Computed values

Q: What does DFT (r2SCAN) give for LaZnF5 [C2/c, #15]?
A: The F_vib(50 K) is 41 meV/atom, the F_vib(100 K) is 38 meV/atom, the F_vib(200 K) is 21 meV/atom, the F_vib(298 K) is -5 meV/atom, the F_vib(600 K) is -126 meV/atom and the F_vib(1000 K) is -344 meV/atom.

Q: What does DFT (r2SCAN) give for SrBi2Al2O7 [R32, #155]?
A: The F_vib(50 K) is 67 meV/atom, the F_vib(100 K) is 64 meV/atom, the F_vib(200 K) is 50 meV/atom, the F_vib(298 K) is 30 meV/atom, the F_vib(600 K) is -68 meV/atom and the F_vib(1000 K) is -254 meV/atom.

Q: What does DFT (r2SCAN) give for Ca3MgSn2 [Ibam, #72]?
A: The F_vib(50 K) is 24 meV/atom, the F_vib(100 K) is 19 meV/atom, the F_vib(200 K) is -4 meV/atom, the F_vib(298 K) is -39 meV/atom, the F_vib(600 K) is -189 meV/atom and the F_vib(1000 K) is -447 meV/atom.

Q: What does DFT (r2SCAN) give for Pt3Ga7 [Im-3m, #229]?
A: The F_vib(50 K) is 24 meV/atom, the F_vib(100 K) is 19 meV/atom, the F_vib(200 K) is -4 meV/atom, the F_vib(298 K) is -39 meV/atom, the F_vib(600 K) is -189 meV/atom and the F_vib(1000 K) is -447 meV/atom.